{"compound": "HgZnS2", "space_group": "P-4m2", "method": "r²SCAN", "energy of formation [eV/atom]": -0.6}